* Mn$_{3}$Ti$_{2}$Y (P4/mmm): r2SCAN (remark: doubtful) formation enthalpy -0.1 eV atom⁻¹
* RbTl2GeS3 (C2/m): r²SCAN+rVV10 formation enthalpy -0.7 eV atom⁻¹
* Ce$_{2}$Na$_{3}$Se$_{6}$Y (C2/m): r²SCAN+rVV10 formation enthalpy -2.0 eV atom⁻¹
* Sc2O2S (P63/mmc): PBEsol formation enthalpy -3.2 eV atom⁻¹ [observed: formation enthalpy = -1828 kJ/mol (hexagonal, 298 K)]
* La6As3Bi2Sb (C2/m): SevenNet-l3i5 (machine-learned potential) formation enthalpy -1.3 eV atom⁻¹
* S$_{3}$SbSc$_{4}$ (P6$_{3}$/mmc): r2SCAN formation enthalpy -1.8 eV atom⁻¹
* P$_{4}$Ru (P4$_{1}$2$_{1}$2): r2SCAN formation enthalpy -0.5 eV atom⁻¹
* HfZnPd6 (P4/mmm): PBEsol formation enthalpy -0.6 eV atom⁻¹
* Ge3Te2O12 (R-3): r2SCAN formation enthalpy -1.3 eV atom⁻¹
* Ba$_{2}$Si$_{3}$Zn (Fmmm): r2SCAN formation enthalpy -0.5 eV atom⁻¹
* InLaMgSc (F-43m): SG4 formation enthalpy -0.3 eV atom⁻¹
* Pd$_{5}$Se$_{2}$ (C2/c): r2SCAN formation enthalpy -0.2 eV atom⁻¹
* Eu$_{2}$S$_{3}$Tl (P-3m1): r²SCAN+rVV10 formation enthalpy -1.9 eV atom⁻¹
* CoMn$_{2}$Mo (Fm-3m): r2SCAN formation enthalpy 0.0 eV atom⁻¹
* VMoC2 (R3m): r2SCAN formation enthalpy -0.4 eV atom⁻¹
* AlB$_{3}$N$_{3}$P (R3m): r2SCAN formation enthalpy -0.7 eV atom⁻¹